First-principles data

Formula	Symmetry	System	Functional	Remark	Result
Sr6La3Cu3Ti3O20	Cm	-	r2SCAN meta-GGA	-	calculated energy band gap 0.35 eV
RbAgHfSeS<sub>2</sub>	P2<sub>1</sub>/m, #11	-	r²SCAN+rVV10	-	electron m* (∥ b) 0.31 mₑ; electron effective mass at 10° from the normal to the bc plane 1.2 mₑ; electron effective mass in a direction tilted 10 degrees from the c axis 3.8 mₑ
Ti<sub>4</sub>VTe<sub>8</sub>	R-3m, #166	-	r²SCAN + spin-orbit coupling	-	magnetic anisotropy energy density -0.84 MJ/m³; magneto-crystalline anisotropy energy E<sub>MCA</sub> -0.90 meV per magnetic atom
kröhnkite-type Na<sub>2</sub>Cd(SO<sub>4</sub>)<sub>2</sub>·2H<sub>2</sub>O	-	-	r2SCAN meta-GGA	-	E_above_hull 0.0 meV per atom; crystal binding energy relative to isolated atoms 4.02 eV per atom; density ρ 3.16 g/cm³
MgHg2Zn2S5	C2221	-	SOGGA	-	harmonic average of the effective mass of holes over crystal directions 0.324 mₑ
BaTiO3	Amm2	Ta on Ti's site	r²SCAN with HSE06 band edges	further charges may be stable; By its imaginary polar vibration the perfect crystal would distort at 0 K, and these numbers are for the undistorted form	(+/0) CTL above the VBM 3.66 eV
Tl<sub>2</sub>NiCrF<sub>6</sub>	I4/mmm, #139	-	r²SCAN+U shifted to the HSE06 gap	-	calculated energy difference ΔE (absorption onset minus band gap) 0.39 eV; E<sub>onset</sub> (direct absorption, α = 10/μm) 2.90 eV; direct-transition absorption coefficient α(589 nm) 0.00 per μm; photovoltaic efficiency limit of a 0.5 μm film from direct optical transitions 6.5 %
Zr<sub>2</sub>MnIn	P4/mmm, #123	-	GGA-PBEsol	-	heat of formation -0.23 eV per atom
MgCd2BeS4	Pm	-	SevenNet-0 (machine-learned potential)	without LO-TO splitting	top zone-centre optical mode 474 cm-1
NbFeCoIn	F-43m, #216	-	r2SCAN meta-GGA	-	λ at the reflectance dip 560 nm; reflectance at the local minimum of the reflection spectrum 50 %
MgCd<sub>4</sub>Se<sub>5</sub>	I-4, #82	lithium substitutional on magnesium (LiMg)	r²SCAN+rVV10 with HSE06 band edges	-	number of unpaired electrons per defect of charge +1 0.00; number of unpaired electrons per defect of charge 0 1; number of unpaired electrons per defect of charge -1 0.00
ZnMo2O7	P21	O vacancy, site 2a at 0.25 0.79 0.41	r²SCAN with HSE06 band edges	From another starting structure this defect rearranged the whole cell, so a lower form exists, its energies are upper limits, and its levels may be wrong	full width at half maximum of the emission band at 300 K for hole capture at charge +1 0.74 eV
BaLaFe<sub>4</sub>O<sub>7</sub>	I-4, #82	-	GGA-PBEsol	-	calculated energy band gap 0.00 eV
BaSrPd4Ge2	P-6m2	-	r2SCAN meta-GGA	-	bulk modulus B 68 GPa
CaMg<sub>6</sub>ZnO<sub>8</sub>	P4/mmm, #123	-	r2SCAN meta-GGA	-	⟨q<sub>Bader</sub>⟩(Ca) 1.48 e; ⟨q<sub>Bader</sub>⟩(Mg) 1.75 e; ⟨q<sub>Bader</sub>⟩(Zn) 1.30 e; ⟨q<sub>Bader</sub>⟩(O) -1.66 e
TaS<sub>3</sub>	P2<sub>1</sub>/m, #11	-	r²SCAN+rVV10	-	B/G 1.68; longitudinal elastic wave velocity (v<sub>l</sub>) 4.19 km s⁻¹; transverse sound velocity 2.41 km s⁻¹; Debye-averaged speed of sound 2.68 km s⁻¹; Debye temperature θ<sub>D</sub> 304 K; theoretical minimum κ<sub>L</sub> 0.73 W/m-K
2H-MoS<sub>2</sub>	-	selenium-vacancy pair (SeS–VMo)	HSE06 hybrid DFT	-	E<sub>bind</sub> (isolated defects minus complex) for (Se<sub>S</sub>–V<sub>Mo</sub>)<sup>0</sup> from Se<sub>S</sub><sup>0</sup> + V<sub>Mo</sub><sup>0</sup> 0.18 eV; E<sub>bind</sub> (isolated defects minus complex) for (Se<sub>S</sub>–V<sub>Mo</sub>)<sup>-</sup> from Se<sub>S</sub><sup>0</sup> + V<sub>Mo</sub><sup>-</sup> 0.13 eV; E<sub>bind</sub> (isolated defects minus complex) for (Se<sub>S</sub>–V<sub>Mo</sub>)<sup>2-</sup> from Se<sub>S</sub><sup>0</sup> + V<sub>Mo</sub><sup>2-</sup> 0.15 eV
glassy La–Nb–O (16.7 at.% La, 16.7 at.% Nb and 66.7 at.% O)	-	-	r²SCAN+rVV10	a learned potential made the glass	density ρ 5.49 g/cm³
ZnFeIrO6	P-31c	-	HSE06 hybrid DFT	-	calculated smallest direct gap 1.42 eV
Cu<sub>2</sub>ZnSiTe<sub>2</sub>S<sub>2</sub>	C2, #5	indium substitutional on silicon (InSi)	the study of a defect (r²SCAN, against HSE06's band edges)	-	defect formation energy at mid-gap under the most favorable growth conditions 0.47 eV
β-Al<sub>1.25</sub>In<sub>0.25</sub>Ga<sub>0.5</sub>O<sub>3</sub>/β-Ga<sub>2</sub>O<sub>3</sub>, pseudomorphic on β-Al<sub>1.25</sub>In<sub>0.25</sub>Ga<sub>0.5</sub>O<sub>3</sub>(010)	-	-	a dielectric-dependent hybrid + spin-orbit coupling	this method failed a lab check: barrier for holes	valence band discontinuity ΔE<sub>v</sub> (positive if higher in β-Al<sub>1.25</sub>In<sub>0.25</sub>Ga<sub>0.5</sub>O<sub>3</sub>) -0.133 eV
Sc<sub>2</sub>HfRh	Cmcm, #63	-	r2SCAN meta-GGA	-	scandium electric field gradient (V<sub>zz</sub>) -2.27 ×10²¹ V/m²; η<sub>Q</sub>(Sc) 0.23; absolute value of eQV_zz/h at the scandium nucleus 12.1 MHz; highest Sc NQR frequency 2.58 MHz; hafnium electric field gradient (V<sub>zz</sub>) -18.5 ×10²¹ V/m²; η<sub>Q</sub>(Hf) 0.83
MnRh2Pt3	C2/c	-	r2SCAN meta-GGA	-	absolute value of the spin moment μ<sub>S</sub> at the Mn site (SOC included) 3.98 Bohr magnetons
LaBiTe	Pnma, #62	-	r²SCAN shifted to the HSE06 gap + spin-orbit coupling	-	refractive index extrapolated to infinite wavelength 4.24; high-frequency dielectric constant 17.9; 589 nm refractive index 4.06; long-wavelength birefringence 0.963; birefringence at 589 nm 1.007; E<sub>onset</sub> (direct absorption, α = 1/μm) 0.69 eV